Calculations on Hf3TaN4 [Pm-3m] with r²SCAN yield a cell volume V (8 atoms) of 90.64 Å³.

Calculations on Sr2Mg2SiGe [Pmc2_1] with r2SCAN+D3(BJ) yield a conventional cell volume of 301.4 Å³, a number of atoms in the cell of 12 and a volume per atom of 25.12 Å³.

With r2SCAN+rVV10, we obtain for TaMoTe4 [Pmn2_1] a unit cell volume of 312.5 Å³ and a number of atoms in the cell of 12.

With PBE+U, we obtain for Gd2Tl15Ge2 [R-3m] a unit cell volume (hexagonal axes) of 1870 Å³ and a number of formula units Z of 3.

Calculations on ZrS2 (zirconium disulfide) [P4_2/nmc] with r²SCAN yield a volume of the unit cell (6 atoms) of 124.8 Å³.

Calculations on B2 CoTi [Pm-3m] with DFT-LDA (remark: doubtful) yield a unit cell volume of 24.39 Å³, a number of formula units Z of 1 and a volume per atom of 12.19 Å³.

With r²SCAN, we obtain for Cs2AgRhF6 [Fm-3m] a unit cell volume of 691.1 Å³ and a number of atoms in the cell of 40.

Calculations on Pd3CuAl [Cmcm] with r²SCAN yield a unit cell volume of 276.6 Å³ and a number of formula units Z of 4.